Simulation summary

1. AgAuIn4 (P4/mmm): LDA atomic volume 22.4 A^3/atom
2. ZnHgTe2 (P3m1), (11-20) plane strained biaxially by +1.5%: HSE06 atomic volume 32.7 A^3/atom
3. C7H7ClCuN (P21/c): r2SCAN+rVV10 ΔE_hull 216 meV per atom, atomization energy per atom 4.83 eV/atom, theoretical density 1.87 g/cm^3
4. Hf6RuN (P-1): r2SCAN DOS at the Fermi level (SOC included) 0.45 per eV per atom, cohesive energy per atom with spin-orbit coupling (SOC) 6.53 eV/atom
5. NpN (P63/mmc): PBEsol (remark: without LO-TO splitting) highest-frequency Γ mode without LO–TO splitting 388 cm^-1
6. ZrAu6Al (C2/m): r2SCAN density of states at the Fermi energy 0.25 per eV per atom
7. zinc-blende ZnS, vacancy on the sulfur sublattice (V_S): HSE06 metastable (2+/+) double donor level above the valence band 2.04 eV, metastable (2+/+) double donor level below the conduction band 1.34 eV, metastable (+/0) donor level above the valence band 1.20 eV, metastable (+/0) donor level below the conduction band 2.17 eV
8. MgAlSi (210) (Pnma): r2SCAN surface energy γ 0.70 J/m2
9. HgTlCl, (100)-oriented slab, ca. 9 Å thick, in the ordered crystal's own setting: HSE06 calculated Eg^dir 2.209 eV
10. B4P2AsSb (P-4m2), uniaxially strained by -1.5% along [001]: PBEsol on HSE06 bands+SOC (remark: doubtful) direction-averaged μe at room temperature 1516 cm² V⁻¹ s⁻¹, electron mobility parallel to the applied stress at room temperature 249.5 cm² V⁻¹ s⁻¹, electron mobility μe at room temperature averaged over directions normal to the stress axis 2149 cm² V⁻¹ s⁻¹, μp at room temperature (isotropic average) 4224 cm² V⁻¹ s⁻¹, hole mobility parallel to the applied stress at room temperature 4270 cm² V⁻¹ s⁻¹, μp (⊥ stress, avg., 300 K) 4201 cm² V⁻¹ s⁻¹
11. GaB2N2P (I-4m2), (110) plane strained biaxially by -0.5%: TASK calculated E_gap 1.40 eV
12. Sr2PtCu3As4 (P-4m2): r2SCAN imaginary part of the interband dielectric function at 0.5 eV 68, imaginary part of the interband dielectric function at 0.75 eV 48, imaginary part of the interband dielectric function at 1 eV 30, imaginary part of the interband dielectric function at 1.25 eV 11, imaginary part of the interband dielectric function at 1.5 eV 6.0, imaginary part of the interband dielectric function at 2 eV 5.9